First-principles data

compound & symmetry & theory & result \\
\hline
MgK4Br6 & No. 167 & r²SCAN+rVV10 & rms displacement along one axis at 298 K (K) 0.169 Å; rms displacement along one axis at 298 K (Mg) 0.130 Å; rms displacement along one axis at 298 K (Br) 0.148 Å \\
Ti2CrNa2Se6 & No. 2 & DFT-r2SCAN & rms displacement along one axis at 298 K (Na) 0.145 Å; rms displacement along one axis at 298 K (Cr) 0.092 Å; rms displacement along one axis at 298 K (Ti) 0.108 Å; rms displacement along one axis at 298 K (Se) 0.097 Å \\
NpNa4O5 & No. 87 & DFT-r2SCAN & rms displacement along one axis at 298 K (Na) 0.110 Å; rms displacement along one axis at 298 K (Np) 0.066 Å; rms displacement along one axis at 298 K (O) 0.088 Å \\
TiCu2Se3 & No. 12 & DFT-r2SCAN & rms displacement along one axis at 298 K (Cu) 0.115 Å; rms displacement along one axis at 298 K (Ti) 0.091 Å; rms displacement along one axis at 298 K (Se) 0.092 Å \\
CaCoTeO6 & C2 & r²SCAN+U & rms displacement along one axis at 298 K (Ca) 0.083 Å; rms displacement along one axis at 298 K (Co) 0.062 Å; rms displacement along one axis at 298 K (Te) 0.061 Å; rms displacement along one axis at 298 K (O) 0.082 Å \\
AlTi3C4 & No. 221 & DFT-r2SCAN & rms displacement along one axis at 298 K (Ti) 0.053 Å; rms displacement along one axis at 298 K (Al) 0.068 Å; rms displacement along one axis at 298 K (C) 0.059 Å \\
In2NiCa & No. 63 & DFT-r2SCAN & rms displacement along one axis at 298 K (Ca) 0.104 Å; rms displacement along one axis at 298 K (Ni) 0.094 Å; rms displacement along one axis at 298 K (In) 0.094 Å \\
Mg3Ba2H10 & No. 12 & DFT-r2SCAN & rms displacement along one axis at 298 K (Ba) 0.102 Å; rms displacement along one axis at 298 K (Mg) 0.101 Å; rms displacement along one axis at 298 K (H) 0.164 Å \\
BaSnF4 & P4/nmm & r²SCAN+rVV10 & rms displacement along one axis at 298 K (Ba) 0.110 Å; rms displacement along one axis at 298 K (Sn) 0.103 Å; rms displacement along one axis at 298 K (F) 0.149 Å \\
barium peroxide (BaO2) & No. 62 & DFT-r2SCAN & rms displacement along one axis at 298 K (Ba) 0.091 Å; rms displacement along one axis at 298 K (O) 0.114 Å \\
ZrRu2Ge & No. 225 & DFT-r2SCAN & rms displacement along one axis at 298 K (Ru) 0.057 Å; rms displacement along one axis at 298 K (Zr) 0.055 Å; rms displacement along one axis at 298 K (Ge) 0.067 Å \\
sodium iron phosphate (NaFePO4) & No. 62 & r²SCAN+U & rms displacement along one axis at 298 K (Na) 0.113 Å; rms displacement along one axis at 298 K (Fe) 0.093 Å; rms displacement along one axis at 298 K (P) 0.069 Å; rms displacement along one axis at 298 K (O) 0.096 Å \\